Calculated properties

When a (100) film of HfMn2P2 (about 8 Å thick (on the ordered crystal's own axes), with Re for the outermost Mn) is calculated with HSE, the DOS within ~0.2 eV of EF is 0.423 states/eV per atom.
We ran r²SCAN+rVV10 on AgInTe2 (R3m) and found that its DOS at the Fermi level (SOC included) is 0.10 per eV per atom.
When NaMgUBr6 (P-31c) is calculated with r²SCAN+U, the absolute local spin moment on U including SOC is 2.68 μB and the net spin magnetic moment including spin–orbit interaction is 2.90 μB per formula unit.
We ran r²SCAN on Y3ScCSb2 (Immm) and found that its logarithmic derivative of the magnetic moment with respect to volume is 0.85 and its inverse volume compressibility is 78.0 GPa.